DFT results

| Crystal | Symmetry | Method | Remark | Result |
|---|---|---|---|---|
| reedmergnerite (NaSi3BO8) | - | r2SCAN+rVV10 | - | magnetic moment per formula unit 0.00 μB |
| Co2Fe3Mn | P-3m1, trigonal | r²SCAN | - | total magnetic moment 14.90 μB per formula unit |
| Fe3Al2Si3O12 | Ia-3d | LAK | in its own antiferromagnetic order | total spin moment 0.00 μB per formula unit |
| FePt6Cu | P4/mmm | HSE | - | magnetic moment 5.49 μB/formula unit |
| Zn2Fe | Cmcm, orthorhombic | HSE | - | net moment per formula unit 2.73 μB |
| spinel CdCr2S4 | Fd-3m | r2SCAN0 | - | total magnetic moment per formula unit 6.00 μB |
| GaCo2Fe5 | P4/mmm, tetragonal | r²SCAN | - | net moment 17.39 μB/formula unit |
| AlAgTl2F6 | Fm-3m, cubic | PBE0 | - | net moment 0.00 μB/formula unit |
| TiGeO4 | P21212 | GGA-PBEsol | - | magnetic moment per formula unit 0.00 μB |
| W2RbOF5 | F222, orthorhombic | r2SCAN+rVV10 | - | magnetic moment 0.00 μB per formula unit |
| NiCuYS4 | P3m1, trigonal | r2SCAN+rVV10 | the magnetic order is undecided | net moment per formula unit 0.00 μB |
| NbVS4 | P-6m2, hexagonal | HSEsol | doubtful; another spin order may be lower | magnetic moment per formula unit 2.00 μB |
| Au2Sr3O4 | Pmmn, orthorhombic | r²SCAN | - | total magnetic moment 0.00 μB/formula unit |
| Ru3NiAs6P2 | P2/m, monoclinic | r²SCAN | - | net magnetic moment 0.00 μB/formula unit |
| AlMoCo6 | P-6m2 | revPBE | another spin order may be lower | total magnetic moment per formula unit 4.95 μB |
| AlCoO3 | R32, rhombohedral | r²SCAN | - | net magnetic moment 0.00 μB per formula unit |